Computed values

| formula | symmetry | case | method | remark | result |
|---|---|---|---|---|---|
| chalcopyrite-type ZGP | - | electrons as charge carriers | r2SCAN with spin–orbit coupling | - | highest power factor over relaxation time (300 K) 20 ×10¹⁰ W/(m K² s); highest power factor over relaxation time (600 K) 67 ×10¹⁰ W/(m K² s); highest power factor over relaxation time (900 K) 120 ×10¹⁰ W/(m K² s) |
| As$_3$Ca$_5$F | I4/mcm, No. 140 | hole-type charge carriers | r2SCAN with spin–orbit coupling | - | highest power factor over relaxation time (300 K) 6.1 ×10¹⁰ W/(m K² s); highest power factor over relaxation time (600 K) 18 ×10¹⁰ W/(m K² s); highest power factor over relaxation time (900 K) 30 ×10¹⁰ W/(m K² s) |
| Cd2Ge2As3P | C2 | holes | HSE06 with spin–orbit coupling | - | highest power factor over relaxation time (300 K) 7.2 ×10¹⁰ W/(m K² s); highest power factor over relaxation time (600 K) 26 ×10¹⁰ W/(m K² s); highest power factor over relaxation time (900 K) 49 ×10¹⁰ W/(m K² s) |
| alpha-calcium pentafluoroaluminate | - | hole-type charge carriers | r2SCAN with spin–orbit coupling | The holes are so heavy that they may hop rather than move in bands, which the calculation assumes | highest power factor over relaxation time (300 K) 9.7 ×10¹⁰ W/(m K² s); highest power factor over relaxation time (600 K) 12 ×10¹⁰ W/(m K² s); highest power factor over relaxation time (900 K) 12 ×10¹⁰ W/(m K² s) |
| Al3BN4 | Cm | electrons | HSE06 with spin–orbit coupling | - | highest power factor over relaxation time (300 K) 8.7 ×10¹⁰ W/(m K² s); highest power factor over relaxation time (600 K) 28 ×10¹⁰ W/(m K² s); highest power factor over relaxation time (900 K) 53 ×10¹⁰ W/(m K² s) |
| inverse spinel magnesium orthostannate | Imma, No. 74 | electrons as charge carriers | HSE06 with spin–orbit coupling | - | highest power factor over relaxation time (300 K) 2.4 ×10¹⁰ W/(m K² s); highest power factor over relaxation time (600 K) 6.6 ×10¹⁰ W/(m K² s); highest power factor over relaxation time (900 K) 12 ×10¹⁰ W/(m K² s) |
| K3As | P63/mmc | holes | HSE06 with spin–orbit coupling | The holes are so heavy that they may hop rather than move in bands, which the calculation assumes | highest power factor over relaxation time (300 K) 27 ×10¹⁰ W/(m K² s); highest power factor over relaxation time (600 K) 27 ×10¹⁰ W/(m K² s); highest power factor over relaxation time (900 K) 26 ×10¹⁰ W/(m K² s) |
| AgAlSiTe$_4$ | I$\bar{4}$, No. 82 | hole-type charge carriers | HSE06 with spin–orbit coupling | - | highest power factor over relaxation time (with a coefficient of at least 100 microvolt per K, 300 K) 7.4 ×10¹⁰ W/(m K² s) |
| O$_6$TiZr$_2$ | P4$_2$/mnm, No. 136 | hole-type charge carriers | r2SCAN with spin–orbit coupling | - | highest power factor over relaxation time (300 K) 5.9 ×10¹⁰ W/(m K² s); highest power factor over relaxation time (600 K) 15 ×10¹⁰ W/(m K² s); highest power factor over relaxation time (900 K) 26 ×10¹⁰ W/(m K² s) |
| GaReSi | P4/nmm, No. 129 | hole-type charge carriers | HSE06 with spin–orbit coupling | - | highest power factor over relaxation time (300 K) 6.4 ×10¹⁰ W/(m K² s); highest power factor over relaxation time (600 K) 17 ×10¹⁰ W/(m K² s); highest power factor over relaxation time (900 K) 30 ×10¹⁰ W/(m K² s) |
| ordered GeSe$_{0.5}$S$_{0.5}$ | P2$_1$/m, No. 11 | hole-type charge carriers | r2SCAN with spin–orbit coupling | The undoped crystal's own electrons and holes change the coefficient by 10 μV/K or more up to 10¹⁸ per cm³ at 900 K, and the second set's often at heavier doping and lower temperature too. Those values hang on the gap, and on giving electrons and holes the same relaxation time. r2SCAN usually makes a gap too narrow. HSE06 gives these bands a gap of 1.52 eV | highest power factor over relaxation time (300 K) 12 ×10¹⁰ W/(m K² s); highest power factor over relaxation time (600 K) 31 ×10¹⁰ W/(m K² s); highest power factor over relaxation time (900 K) 49 ×10¹⁰ W/(m K² s) |
| CdSnSb2 | I-42d | electrons | r2SCAN with spin–orbit coupling | The undoped crystal's own electrons and holes change the coefficient by 10 μV/K or more up to 10¹⁸ per cm³ at 300 K, up to 10¹⁹ at 600 K and up to 10¹⁹ at 900 K, and the second set's often at heavier doping and lower temperature too. Those values hang on the gap, and on giving electrons and holes the same relaxation time. r2SCAN usually makes a gap too narrow | highest power factor over relaxation time (300 K) 11 ×10¹⁰ W/(m K² s); highest power factor over relaxation time (600 K) 36 ×10¹⁰ W/(m K² s); highest power factor over relaxation time (900 K) 62 ×10¹⁰ W/(m K² s) |
| Ba2PdH4 | Pnma | holes | HSE06 with spin–orbit coupling | - | highest power factor over relaxation time (300 K) 15 ×10¹⁰ W/(m K² s); highest power factor over relaxation time (600 K) 25 ×10¹⁰ W/(m K² s); highest power factor over relaxation time (900 K) 29 ×10¹⁰ W/(m K² s) |
| BaHfO$_9$Si$_3$ | P$\bar{6}$c2, No. 188 | electrons as charge carriers | r2SCAN with spin–orbit coupling | - | highest power factor over relaxation time (with a coefficient of at least 100 microvolt per K, 300 K) 3.4 ×10¹⁰ W/(m K² s) |
| spinel MgSe$_4$Y$_2$ | - | hole-type charge carriers | HSE06 with spin–orbit coupling | - | highest power factor over relaxation time (300 K) 6.9 ×10¹⁰ W/(m K² s); highest power factor over relaxation time (600 K) 18 ×10¹⁰ W/(m K² s); highest power factor over relaxation time (900 K) 28 ×10¹⁰ W/(m K² s) |
| CuS$_4$ScZr | Imma, No. 74 | electrons as charge carriers | r2SCAN with spin–orbit coupling | The undoped crystal's own electrons and holes change the coefficient by 10 μV/K or more up to 10¹⁸ per cm³ at 300 K, up to 10¹⁹ at 600 K and up to 10²⁰ at 900 K, and the second set's often at heavier doping and lower temperature too. Those values hang on the gap, and on giving electrons and holes the same relaxation time. r2SCAN usually makes a gap too narrow. HSE06 gives these bands a gap of 0.74 eV | highest power factor over relaxation time (with a coefficient of at least 100 microvolt per K, 300 K) 1.5 ×10¹⁰ W/(m K² s); highest power factor over relaxation time (with a coefficient of at least 100 microvolt per K, 600 K) 4.7 ×10¹⁰ W/(m K² s) |